V6AlSn in Pm-3, no. 200; PBEsol+DMFT; γ 58.784 mJ/(mol K²)
SmNi2Sb2 in P4/nmm, no. 129; PBEsol+DMFT (remark: not the ground state); γ 6.315 mJ/(mol K²)
ZrTi2C3 in I4/mmm, no. 139; PBEsol+DMFT; γ 1.698 mJ/(mol K²)
Sc3Ni2Zn in P4/mmm; PBEsol+DMFT; γ 10.146 mJ/(mol K²)
V3Ru2Fe2, (0001)-oriented film, about 12 Å thick, orientation given in the ordered crystal's axes, with copper in place of the outermost iron; PBEsol+DMFT; γ 37.254 mJ/(mol K²)
Mn4VFeSn2N2 in I4/mmm, no. 139, lattice fixed to that of Mn4VFeGe2N2; PBEsol+DMFT; γ 52.84 mJ/(mol K²)
W5Mo in P-3m1; PBEsol+DMFT; γ 6.696 mJ/(mol K²)
Hf2TiAg in P4/mmm, no. 123; PBEsol+DMFT; γ 8.848 mJ/(mol K²)
Zr2CoIn8 in P4/mmm, no. 123; PBEsol+DMFT; γ 12.52 mJ/(mol K²)
La2Co2SnSi in P4mm, no. 99; PBEsol+DMFT; γ 48.666 mJ/(mol K²)
TaZrTi2O8 in P422, no. 89; PBEsol+DMFT (remark: doubtful: the run may have ended in a false, metastable or unconverged electronic or spin state); γ 24.60 mJ/(mol K²)
CoCrP2(001) surface in P21/m, no. 11, 11.6 Å slab; PBEsol+DMFT; γ 14.376 mJ/(mol K²)
NbPt2 in Immm, no. 71; PBEsol+DMFT; γ 3.981 mJ/(mol K²)
PbCuO2 in Cmmm, no. 65, lattice fixed to that of CaCuO2; PBEsol+DMFT; γ 4.104 mJ/(mol K²)
Zr2VN2(110) surface in C2/m, no. 12, 8.2 Å slab; PBEsol+DMFT; γ 9.575 mJ/(mol K²)
SrIrNiBiSb in P4/nmm, no. 129; PBEsol+DMFT; γ 10.110 mJ/(mol K²)
Pd2Co2Ni2Ge3 in Amm2, no. 38; PBEsol+DMFT; γ 29.142 mJ/(mol K²)
WV2SnS8 in P2/m, no. 10; PBEsol+DMFT; γ 53.48 mJ/(mol K²)
Rh3Al5 in Cmm2, no. 35; PBEsol+DMFT; γ 7.904 mJ/(mol K²)
CrIr3 in P63/mmc, no. 194, uniaxially strained by +0.75% along [0001]; PBEsol+DMFT; γ 10.364 mJ/(mol K²)
CoAgInSb in P2/m, no. 10; PBEsol+DMFT; γ 8.988 mJ/(mol K²)
CoNiSnSb in Pmma, no. 51; PBEsol+DMFT; γ 6.088 mJ/(mol K²)
Sc6RuTe2 in P-62m, no. 189; PBEsol+DMFT; γ 22.005 mJ/(mol K²)
LuScNb2Si2 in P4mm; PBEsol+DMFT; γ 19.536 mJ/(mol K²)
BaFe2Si2N in I4/mmm, no. 139; PBEsol+DMFT; γ 44.160 mJ/(mol K²)
CoIrAl2 in I4/mmm, no. 139; PBEsol+DMFT; γ 5.888 mJ/(mol K²)
ZrPdAl in Imma, no. 74; PBEsol+DMFT; γ 7.923 mJ/(mol K²)
LuRh2Ni in P4/mmm, no. 123; PBEsol+DMFT; γ 14.652 mJ/(mol K²)
PdNb2Se6 in C2/m, no. 12, (100) in-plane biaxial strain of -0.5%; PBEsol+DMFT; γ 4.482 mJ/(mol K²)
CaMn2NAs in Cmcm, no. 63; PBEsol+DMFT (remark: not the ground state); γ 52.55 mJ/(mol K²)
AgNiSb2 in P-3m1; PBEsol+DMFT; γ 3.536 mJ/(mol K²)
LuNiGa5 in P4/mmm, no. 123, (001) in-plane biaxial strain of +1.5%; PBEsol+DMFT; γ 6.132 mJ/(mol K²)